Calculated properties

Compound  Space group  Case  Functional  Remark  Result
skutterudite IrP3  Im-3  (110) surface, ending in half a plane of P over 2 P, from the bulk band edges  r2SCAN  -  valence band maximum below the vacuum level 4.36 eV
Co2AuAl3  P4/mmm  -  r2SCAN  metallic, and in good metals electrons carry most of the heat  B/G ratio 2.02; longitudinal sound velocity 5.70 km/s; S-wave velocity V_S 3.11 km/s; average acoustic velocity 3.47 km/s; T_D 439 K; glass limit of κ_lat 1.2 W/m-K
AgIn2SbTe2  Cmc2_1  -  r²SCAN with spin–orbit coupling  The undoped crystal's own electrons and holes change the coefficient by 10 μV/K or more up to 10¹⁸ per cm³ at 300 K, up to 10¹⁹ at 600 K and up to 10²⁰ at 900 K, and the second set's often at heavier doping and lower temperature too. Those values, of which some even have their sign reversed, hang on the gap, and on giving electrons and holes the same relaxation time. r2SCAN usually makes a gap too narrow. HSE06 gives these bands a gap of 0.35 eV  intrinsic Seebeck coefficient along the c axis at 300 K -126 uV/K; intrinsic Seebeck coefficient along the c axis at 600 K -72 uV/K; intrinsic Seebeck coefficient along the c axis at 900 K -46 uV/K
As2GeK2  Ibam  -  r²SCAN+rVV10  without LO-TO splitting  highest-frequency Γ mode without LO–TO splitting 275 cm^-1
Al3Hf2Ni  R-3m  -  r2SCAN  -  volume 16.1 Å³/atom
55.8HfO2·21.2Al2O3·23ZrO2 glass  -  -  r²SCAN+rVV10  a learned potential made the glass  mass density 6.916 g/cm³; Young's modulus (Y) 144.557 GPa; average cation coordination number 5.822; average bond distance 2.031 Å; energy of formation -3.550 eV/atom
Ge3In3La2  Pmmm  -  r2SCAN  -  principal EFG component V_zz at the La site 3.94 ×10²¹ V/m²; asymmetry parameter of the electric field gradient at La 0.66; absolute value of the nuclear quadrupole coupling constant of lanthanum 19.6 MHz; highest La NQR frequency 4.01 MHz
Br8CsCu2Mo  C2/m  -  r²SCAN+U+rVV10  -  number of electrons in occupied 4p states per Br atom 5.4; occupied Br 4p band center relative to the Fermi level -2.34 eV